First-principles data

formula; space group; method; result
hexagonal Al2SeS; P-6m2; PBE+D3(BJ); "minimum optical phonon frequency ω_min at the Γ point (imaginary modes negative) 25.53 cm-1; relative permittivity εr (electronic contribution, averaged over directions) 6.359; n∞ (orientational average) 2.522; extraordinary minus ordinary refractive index -0.335"
tetragonal LaOsPO; P4/nmm; PET-MAD, quasi-harmonic to first order (on a structure that the potential relaxed and DFT didn't); "orientationally averaged coefficient of linear thermal expansion α at room temperature from a machine-learned interatomic potential 6.8 10⁻⁶/K; mean linear thermal expansion coefficient from 300 to 1000 K predicted by a machine-learning potential 7.3 10⁻⁶/K; Grüneisen γ (300 K, ML potential) 1.08; αa(300 K) from a machine-learned interatomic potential 8.2 10⁻⁶/K; linear thermal expansivity parallel to b at room temperature (machine-learned force field) 8.2 10⁻⁶/K; thermal expansion coefficient along the c axis at room temperature from a machine-learned potential 3.9 10⁻⁶/K"
monoclinic AgBi2AuS4; C2/c; r2SCAN+rVV10; "ρ 7.61 g/cm3; energy relative to competing phases 26 meV/atom; E_coh 3.34 eV per atom"
In2AlSb3; I-4m2; GGA-PBEsol; "minimum optical phonon frequency ω_min at the Γ point (imaginary modes negative) 35.93 cm-1; isotropic average of the lattice thermal conductivity tensor at room temperature 9.732 W/(m·K); κL (⊥ c, 300 K) 11.25 W/(m·K); average κL at room temperature (isotopically pure) 9.787 W/(m·K)"